DFT results

LDA gives NbVMn₂ (space group Fm3̄m) a mean density of states in a window of roughly ±0.2 eV centred on E_F of 0.386 states/eV per atom, a modulus of rigidity (Hill average) of 110.5 GPa, a Young's modulus (Voigt–Reuss–Hill average) of 290.9 GPa, an elastic stiffness coefficient c11 of 510.2 GPa, an elastic stiffness coefficient c12 of 141.1 GPa and an elastic stiffness coefficient c44 of 77.35 GPa.
r2SCAN predicts that Sc₈PSe₄S₃ (space group R3̄m) has an interband ε_2 at 0.5 eV of 43, an interband ε_2 at 0.75 eV of 12, an interband ε_2 at 1 eV of 7.0, an interband ε_2 at 1.25 eV of 17, an interband ε_2 at 1.5 eV of 13 and an interband ε_2 at 2 eV of 5.0.
r2SCAN gives AgCuCo2O4 (space group P-6m2) an elastic stiffness coefficient c13 of 122.5 GPa, an elastic stiffness coefficient c33 of 485.4 GPa, an elastic stiffness coefficient c44 of 24.95 GPa, a Poisson's ratio (Hill) of 0.350, an isotropic aggregate V_P of 6.303 km/s and a polycrystalline transverse sound velocity of 3.024 km/s.
r2SCAN with HSE06 band edges gives Ce on Zn's site in Zn2SnSiAs4 (space group I-4) (site 2c at 0 0.5 0.25) (remark: further charges may be stable) a zero-phonon line for hole capture in charge state -1 of 1.18 eV, a Franck–Condon shift for hole capture at charge -1 of 0.95 eV, an average vibrational quantum for hole capture by a center of charge -1 of 10 meV, a lower limit of the Huang-Rhys parameter for hole capture at q = -1 of 97.6 and a classical activation energy for non-radiative capture of a hole by the defect with charge -1 of 0.01 eV.
r2SCAN+U gives monoclinic FeAsO₄ (space group P2₁/c) (at 300 K) a 50% thermal conductivity accumulation frequency at 100 nm grain size of 68 cm-1 and a 90% thermal conductivity accumulation frequency at 100 nm grain size of 210 cm-1.
G0W0@r2SCAN predicts that ScHf₃S₆ (space group C2/m) (start: r²SCAN) has a hot-electron lifetime at 2 eV (G0W0) of 3.4 fs, an inelastic mean free path (IMFP) of 2 eV electrons from G₀W₀ of 0.8 nm and an inelastic mean free path (IMFP) of 5 eV electrons from G₀W₀ of 0.5 nm.
HSE06 gives KSiH₃S (space group C2/m) a computed smallest direct gap of 4.76 eV, a density ρ of 1.33 g/cc and an E_hull (compound itself excluded from the hull) of -11 meV atom⁻¹.
r2SCAN shifted to the HSE06 gap predicts that K2CmF7 (space group C2/c) has a 589 nm refractive index for polarization 51° off the c-axis of 1.07, a refractive index at 589 nm for light polarized at 15° to a of 1.11 and an index of refraction along b at a wavelength of 589 nm of 1.60.
r2SCAN gives the Zr₅CrSb₂(110) surface (space group I4/mcm) a specific surface energy of 1.29 J/m2.
r2SCAN + SOC gives conduction electrons in Cu₂SnS₃ (space group Cc) (remark: The undoped crystal's own electrons and holes change the coefficient by 10 μV/K or more up to 10¹⁸ per cm³ at 300 K, up to 10¹⁹ at 600 K and up to 10²⁰ at 900 K, and the second set's often at heavier doping and lower temperature too. Those values hang on the gap, and on giving electrons and holes the same relaxation time. r2SCAN usually makes a gap too narrow. HSE06 gives these bands a gap of 0.57 eV) a maximum S²σ/τ at 600 K for abs(S) ≥ 100 μV/K of 14 ×10¹⁰ W/(m K² s).
PBEsol gives a (001) surface slab of MgRhZn (about 14 Å thick (on the ordered crystal's own axes), with Ag for the outermost Mg) a mean density of states in a window of roughly ±0.2 eV centred on E_F of 0.372 states/eV per atom.
r2SCAN+rVV10 predicts that Hg₃In₂S₆ (space group R3) has an electron DOS effective mass of 0.14 mₑ, a 300 K effective density of conduction-band states N_C of 1.3e+18 cm⁻³, an energy separation to the next conduction band of 1.49 eV, a hole mass of 1.3 mₑ, an effective hole mass for density of states calculations of 2.1 mₑ and a N_V (300 K) of 7.4e+19 cm⁻³.
r2SCAN+rVV10 predicts that amorphous SiYAlON (28.2 at.% Si, 9.7 at.% Y, 2.4 at.% Al, 29.8 at.% O and 29.8 at.% N) (remark: a learned potential made the glass; this method failed its lab check; its conductivities tend to be low) has an Allen-Feldman thermal conductivity at 600 K of 1.14 W/(m K).
r2SCAN gives Cs₂Au₃Sn₂ (space group R3̄m) a mean atomic volume of 44.9 Å³/atom.
r2SCAN predicts that La₅AuTe₄ (space group I4/mmm) has a magnetic moment of 0.00 μB per atom.
r2SCAN predicts that the layered LiNbO₂(101̄0) surface (terminated by Nb (out of NbO₂), with 2 O (out of NbO₂) and 2 Li beneath) has a computed surface band gap of 0.21 eV.
rVV10 predicts that Ge₃Sc₂SeTe₅ (space group R3m) (remark: without LO-TO splitting) has a highest phonon wavenumber at q = 0 (without LO–TO splitting) of 239 cm-1.
r2SCAN gives TaMo (space group Cmmm) an average Ta Bader charge of 0.34 e and an average Mo Bader charge of -0.34 e.
r2SCAN predicts that Y4RhPd3 (space group Pmm2) has a plasma energy of 4.05 eV, an rms Fermi velocity ⟨v_F²⟩^(1/2) of 4.55 ×10⁵ m/s, a figure of merit ρ_0λ of 14.5 ×10⁻¹⁶ Ω m², a minimum plasma frequency of 2.86 eV, a maximum plasma energy ħω_p of 4.88 eV and a ρ × λ (best axis) of 10.5 ×10⁻¹⁶ Ω m².
r2SCAN predicts that SrIrO₄ (space group C2/c) (remark: doubtful) has a mean nearest-neighbor separation of 1.996 Å and an average bond length from Ir to its 6 closest atoms of 1.933 Å.
HSE06+D3 gives an atomically thin sheet of AlCl₃ (space group R3̄) (2 layers) a cleavage energy E_cl of 0.15 J/m2.
r2SCAN predicts that Hf₂PtCu (space group P2₁/m) has a root-mean-square band velocity at E_F of 3.34 10⁵ m/s, a plasma energy along the a direction of 2.58 eV, a plasma frequency ω_p along b of 3.49 eV and a plasma energy along the c direction of 2.99 eV.
OFR2 predicts that ordered Ba₀.₅Ca₀.₅InAlTe₄ (space group P422) has a computed VBM–CBM gap of 0.89 eV.
r2SCAN with HSE06 band edges gives Eu on the Hf site in HfS₂ (space group Fd3̄m) (in the growth that favours it most) (remark: further charges may be stable) a formation energy (charge 0, Fermi level at VBM) of 1.87 eV, a formation energy (charge -1, Fermi level at VBM) of 2.25 eV and a formation energy (charge -2, Fermi level at VBM) of 3.55 eV.